Computed values

## CsNaNpBr6 in P-31c
r2SCAN+U results
nearest neighbours (Np–Br): 2.78 Å
nearest neighbours (Na–Br): 2.96 Å
nearest neighbours (Cs–Br): 3.64 Å

## Li9NS3 in Pm-3m
PET-OMat-S (machine-learned potential) results
formation energy: -1.07 eV/atom

## triclinic Ag<sub>5</sub>(BF<sub>4</sub>)<sub>2</sub>F<sub>4</sub> in P-1, #2
r2SCAN results
largest spin moment within a sphere: 0.49 μB

## orthorhombic Sc<sub>3</sub>Pd<sub>3</sub>In<sub>2</sub>Sn in Amm2, #38
r2SCAN results
bulk modulus: 109 GPa

## Mg2ZnS2Se in I4mm
HSE06 results
computed smallest direct gap: 2.637 eV
median energy of the optical transitions: 6.915 eV

## Sr4Ta2O9 in P-3c1
r2SCAN results
hole mass (in the ab plane): 16 m_e

## trigonal BaGe<sub>4</sub>O<sub>9</sub> in P321, #150
r2SCAN results
remark: signs depend on the cell's orientation
electrons' part of the Pockels coefficient (r11): 0.11 pm/V
electrons' part of the Pockels coefficient (r41): 0.00 pm/V

## GaF<sub>3</sub> (0001) (R-3c) deposited on SiC<sub>2</sub>N<sub>4</sub> (111) (Pn-3m)
r2SCAN+rVV10 with HSE06 band edges results
valence offset (film less substrate): -5.18 eV
conduction offset (film less substrate): -2.98 eV

## monoclinic CaMnSn<sub>2</sub>Br<sub>8</sub> in P2/m, #10
HSE06 results
sizes of the largest moments within atomic spheres (Mn): 4.57 μB

## tetragonal CaMnFeP<sub>2</sub>(001) slab in I-4m2, #119, terminated by a half layer of Ca over P
r2SCAN results
tensile surface stress averaged over directions: 0.4 N/m

## orthorhombic BaSi<sub>6</sub>N<sub>8</sub> in Imm2, #44, nitrogen-site vacancy, 4c (0.22, 0, 0.54)
HSE06 results
transition level above valence band (+2/+1): 0.04 eV
transition level below conduction band (+2/+1): 4.48 eV
transition level above valence band (+1/0): 3.33 eV
transition level below conduction band (+1/0): 1.19 eV
transition level above valence band (0/-1): 3.70 eV
transition level below conduction band (0/-1): 0.82 eV

## orthorhombic BaMgF<sub>4</sub> in Cmcm, #63, +3% strain applied along the [010] axis
PBEsol results
mean electron effective mass: 0.51 m_e

## orthorhombic IrZnGe<sub>2</sub> in Cmcm, #63
r2SCAN results
mean interband ε2 from 800 to 2500 nm: 20

## triclinic PdSe<sub>2</sub>Br<sub>6</sub> in P-1, #2, pressure: 3 GPa
r2SCAN+D3(BJ) results
lattice constant a: 3.995 Å
lattice constant b: 7.302 Å
lattice constant c: 8.606 Å
density: 5.216 g/cm³
mean distance to the nearest neighbour: 2.365 Å
shortest distance from Pd to its first shell of neighbours: 2.403 Å

## orthorhombic KLaTi<sub>2</sub>O<sub>6</sub> in Imm2, #44, phosphorus substituting for oxygen (site 2 of 3), 1 in every 24 substituted
PBEsol results
net spin moment of the cell: 1 μB
largest spin moment on one atom: 0.410 μB

## Ba2SiS4 in P21/m, electrons
HSE06+SOC results
Seebeck coefficient at 300 K (doping 1e+18 per cm³): -551 μV/K
Seebeck coefficient at 300 K (doping 1e+19 per cm³): -354 μV/K
Seebeck coefficient at 300 K (doping 1e+20 per cm³): -173 μV/K
Seebeck coefficient at 300 K (doping 1e+21 per cm³): -55 μV/K

## L12 ZrIr3 in Pm-3m
r2SCAN results
mean Bader charge (Zr): 1.86 e
mean Bader charge (Ir): -0.62 e

## rhombohedral LuAlB<sub>2</sub>O<sub>6</sub> in R-3, #148, under biaxial strain of +2.4% in the (0001) plane
HSE06 results
volume: 9.8 Å³/atom

## Cu<sub>2</sub>ZnSiS<sub>4</sub> (010) (Pmn2<sub>1</sub>) deposited on MoTe<sub>2</sub> (0001) (P6<sub>3</sub>/mmc)
r2SCAN+rVV10 with HSE06 band edges results
valence offset (film less substrate): -0.121 eV
conduction offset (film less substrate): 1.37 eV

## hexagonal CsIrO<sub>3</sub> in P6<sub>3</sub>/mmc, #194
a learned potential, on slabs that it relaxed and DFT didn't results
mean surface energy of the equilibrium shape, from slabs that a learned potential relaxed and DFT didn't: 0.39 J/m²
share of the equilibrium shape on its main form of face, from slabs that a learned potential relaxed and DFT didn't: 77 %
flatness of the equilibrium shape, from slabs that a learned potential relaxed and DFT didn't: 1
elongation of the equilibrium shape, from slabs that a learned potential relaxed and DFT didn't: 3.08
sphericity of the equilibrium shape, from slabs that a learned potential relaxed and DFT didn't: 0.81

## hexagonal SrAg<sub>6</sub>Ga<sub>4</sub> in P-6m2, #187
r2SCAN results
remark: metallic, and in good metals electrons carry most of the heat
bulk over shear modulus: 3.43
longitudinal sound speed: 3.67 km/s
transverse sound speed: 1.68 km/s
mean sound speed: 1.89 km/s
Debye temperature: 211 K
minimum lattice thermal conductivity: 0.55 W/(m K)

## La4Sc, (110) film, about 8 Å thick ({100} on the underlying cubic axes)
r2SCAN results
density of states within about 0.2 eV of the Fermi level: 1.667 states/eV per atom

## Ho(SeO3)Cl in Pnma
r2SCAN results
mean phonon frequency (Ho): 132 cm-1
mean phonon frequency (Se): 259 cm-1
mean phonon frequency (Cl): 146 cm-1
mean phonon frequency (O): 434 cm-1

## monoclinic CoFeS<sub>4</sub> in P2/m, #10
r2SCAN+SOC results
spin magnetisation: 0.14 T